compound & space group & case & functional & result \\
\hline
Sc2TiNbGe2 & P-4m2 & (001) surface, 7.3 Å film & GGA-PBEsol & N(E) within ~0.2 eV of E_F 0.587 states/eV per atom \\
Fd-3m CoCr2O4(110) on Pn-3m Cu2O(110) & - & - & r2SCAN+rVV10 & work of separation 1.55 J m⁻²; shortest nearest-neighbor distance across the interface 1.82 Å; interface dipole Δ 0.281 eV \\